Simulation summary

Compound  Symmetry  Case  Theory  Remark  Result
B2AsP  P-4m2  H_i center  r2SCAN with HSE06 band edges  -  number of unpaired electrons per defect of charge +1 0.00; number of unpaired electrons per defect of charge 0 1; number of unpaired electrons per defect of charge -1 0.00
sulvanite Cu3VS4  -  S_i center  r2SCAN with HSE06 band edges  -  number of unpaired electrons per defect of charge +1 1; number of unpaired electrons per defect of charge 0 0.00; number of unpaired electrons per defect of charge -1 1
Y6WO12  R-3  Zr on Y's site  r2SCAN with HSE06 band edges  further charges may be stable  number of unpaired electrons per defect of charge +1 0.00; number of unpaired electrons per defect of charge 0 1
ordered Sb2Se1.5S1.5  Pmc21  Ni_Sb center, site 2b, x/a = 0.5, y/b = 0.42, z/c = 0.94  r2SCAN+rVV10 with HSE06 band edges  -  number of unpaired electrons per defect of charge +1 0.00; number of unpaired electrons per defect of charge -1 0.00; number of unpaired electrons per defect of charge -2 1; number of unpaired electrons per defect of charge -3 0.00
SiO2  Cc  F_O center, on the 4a site, fractional coordinates 0.44, 0.44, 0.02  r2SCAN with HSE06 band edges  -  number of unpaired electrons per defect of charge +1 0.00; number of unpaired electrons per defect of charge 0 1; number of unpaired electrons per defect of charge -1 0.00
LaBiCu2O2S2  P4mm  N_S center, on the 1a site, fractional coordinates 0, 0, 0.51  r2SCAN with HSE06 band edges  -  number of unpaired electrons per defect of charge +1 0.00; number of unpaired electrons per defect of charge 0 1; number of unpaired electrons per defect of charge -1 0.00
NbOF3  Cmcm  F_O center  r2SCAN+rVV10 with HSE06 band edges  further charges may be stable; Its formation energy is below zero at every Fermi level, so either the crystal takes up this defect in bulk, or a competing phase that would limit it isn't listed  number of unpaired electrons per defect of charge +1 0.00; number of unpaired electrons per defect of charge 0 1
BaSnS3  Pnma  S_i center  r2SCAN+rVV10 with HSE06 band edges  -  number of unpaired electrons per defect of charge +2 0.00; number of unpaired electrons per defect of charge +1 1; number of unpaired electrons per defect of charge 0 0.00
ScWN3  P21/m  N_i center  r2SCAN with HSE06 band edges  further charges may be stable  number of unpaired electrons per defect of charge +3 0.00; number of unpaired electrons per defect of charge +1 0.00; number of unpaired electrons per defect of charge 0 1; number of unpaired electrons per defect of charge -1 0.00; number of unpaired electrons per defect of charge -3 0.00
KInBr3  P-3  Te_Br center, at (x, y, z) = (0.09, 0.39, 0.12), Wyckoff 6g  r2SCAN+rVV10 with HSE06 band edges  -  number of unpaired electrons per defect of charge +1 0.00; number of unpaired electrons per defect of charge 0 1; number of unpaired electrons per defect of charge -1 0.00
Hf3O3N2  Cm  O_N center, on the 2a site, fractional coordinates 0.82, 0, 0.06  r2SCAN with HSE06 band edges  -  number of unpaired electrons per defect of charge +1 0.00; number of unpaired electrons per defect of charge 0 1
CaIrO3-type MgGeO3  -  O_i center  r2SCAN with HSE06 band edges  -  number of unpaired electrons per defect of charge +1 1; number of unpaired electrons per defect of charge 0 0.00; number of unpaired electrons per defect of charge -2 0.00